Simulation summary

Q: What does r2SCAN+rVV10 give for the (010) surface of Sr3P4 in Fdd2 (ending in SrP over SrP2, from the bulk band edges)?
A: The surface ionisation energy is 3.52 eV.